WPt₂Cu (space group P4/mmm, tetragonal)
functional: r2SCAN+SOC
cell volume: 57.42 Å³
number of formula units Z: 1
volume per atom: 14.36 Å³

Cs₂O (space group P3̄m1, trigonal)
functional: HSE06+D3
cell volume: 93.21 Å³
number of atoms in the cell: 3